Computed values

r2SCAN+rVV10 run on NbS2 [Cmcm] finished: cell volume = 234.8 Å³, number of atoms in the cell = 12, volume per atom = 19.57 Å³
WC run on LiOsCa2O6 [Fm-3m] finished: cell volume = 443.6 Å³, number of formula units Z = 4
GGA-PBEsol run on Fe2CoPt2Cu3 [Pmm2] finished: cell volume = 98.45 Å³, number of formula units Z = 1
PET-MAD-S 1.6 (machine-learned potential) run on Sr3LiPd3 [Cmcm] finished: cell volume = 705.9 Å³, number of atoms in the cell = 28
r²SCAN run on CdTi2O5 [Cmcm] finished: cell volume = 397.8 Å³, number of atoms in the cell = 32
r2SCAN+rVV10 run on Pd2AuIn3 [P-3m1] finished: cell volume = 108.2 Å³, number of formula units Z = 1, volume per atom = 18.03 Å³
HISS run on La3Mn2N3P2 [I4/mmm] finished: cell volume = 311.7 Å³, number of formula units Z = 2, volume per atom = 15.58 Å³
r²SCAN run on SrBi2HfS4O2 [P1] finished: cell volume = 239.3 Å³, number of formula units Z = 1, volume per atom = 23.93 Å³
r²SCAN run on Mg1 Te2 Zn1 [P4̄m2] finished: cell volume = 124.4 Å³, number of atoms in the cell = 4
GGA-PBEsol run on Bi1 Co2 O8 Sb1 [Immm] finished: cell volume (Z = 2) = 257.2 Å³
GGA-PBE run on AlGaSb2 [P-4m2] finished: cell volume = 120.5 Å³, number of formula units Z = 1
r2SCAN+rVV10 run on C₁₄H₁₈Cl₂N₂ [C2] finished: cell volume = 676.1 Å³, number of atoms in the cell = 72, volume per atom = 9.390 Å³
PET-OMat-S (machine-learned potential) run on W2CoRu5 [I4/mmm] finished: cell volume = 223.4 Å³, number of formula units Z = 2
optB88-vdW run on BaMgTe2 [R-3m] finished: cell volume (hexagonal axes) = 415.5 Å³, number of formula units Z = 3
GGA-PBEsol run on Li2 Nb1 O6 Sb1 [R3̄] finished: cell volume (hexagonal axes) = 315.4 Å³, number of formula units Z = 3
r2SCAN+rVV10 run on Au1 K1 Te1 [P6₃/mmc] finished: cell volume = 182.0 Å³, number of atoms in the cell = 6